Computed values

[hybrid DFT (HSE06)] Ge1 Pt2 Pu2 (P4/mbm) (remark: not the ground state; doubtful: the cell isn't fully relaxed): cell volume V = 221.8 Å³, number of formula units Z = 2
[DFT (r2SCAN)] Li3YAs2 (P-3m1): cell volume V (Z = 1) = 104.2 Å³
[DFT-PBEsol] Sr2Mg2Pd2SnGe3 (C2): cell volume (20 atoms) = 427.4 Å³, volume per atom = 21.37 Å³
[r2SCAN+rVV10] Bi1 O1 S1 (P2_1/m): cell volume = 936.0 Å³, number of formula units Z = 16
[RPBE] Na1 P1 Sr1 (P-62m): unit cell volume = 240.1 Å³, number of atoms in the cell = 9
[DFT-PBEsol] SnGe3Se8 (C2): conventional cell volume = 668.5 Å³, number of formula units Z = 2
[DFT-PBEsol] C1 Hf4 N3 (Cmmm): cell volume V (16 atoms) = 185.5 Å³
[DFT (r2SCAN)] CsC4N3 (P-1) (remark: doubtful: two programs disagree under PBEsol): unit-cell volume (Z = 2) = 388.3 Å³
[r2SCANh] otavite (cadmium(II) carbonate) (R-3c): unit cell volume (hexagonal axes, Z = 6) = 342.6 Å³
[DFT (r2SCAN)] Al1 C1 Mn3 (Pm-3m): unit cell volume (Z = 1) = 62.00 Å³
[CHGNet 0.3.0 (machine-learned potential)] Ruddlesden-Popper distrontium titanate: unit cell volume (14 atoms) = 195.7 Å³
[DFT (r2SCAN)] Al1 Pd2 Ta1 (P4/mmm): conventional cell volume = 60.24 Å³, number of formula units Z = 1